We ran r²SCAN on LiSr2Ge6 in Cm and found that its ΔEf is -0.31 eV/atom.
When CsHg5Cl11 in C2/m is calculated with r2SCAN+rVV10, the ΔEf is -1.05 eV/atom.
We ran r²SCAN on intermetallic MgRhCu4 in #65 and found that its ΔEf is -0.11 eV/atom.
When the strontium lanthanum titanium oxide SrLa4Ti4O15 in #158 is calculated with r²SCAN, the ΔEf is -3.61 eV/atom.
When Nb4Co8Al3Si in I4/mmm is calculated with r²SCAN, the ΔEf is -0.46 eV/atom.
We ran r2SCAN+rVV10 on the barium silver phosphide BaAgP in #109 and found that its ΔEf is -0.86 eV/atom.
We ran r2SCAN+rVV10 on Li2In2GeSe6 in #9 and found that its ΔEf is -0.82 eV/atom.
We ran r2SCAN+U on strontium cobalt vanadate in #110 and found that its ΔEf is -2.31 eV/atom.
When intermetallic Sc2Pt in #70 is calculated with GGA-PBE, the ΔEf is -0.88 eV/atom.
When PaO(IO4) in #19 is calculated with r²SCAN, the ΔEf is -2.02 eV/atom.
When the sodium gallium nitride Na8Ga26N25 in #156 is calculated with r²SCAN, the ΔEf is -0.52 eV/atom.
When intermetallic Ti3Cu in #223 is calculated with GGA-PBE, the ΔEf is -0.07 eV/atom.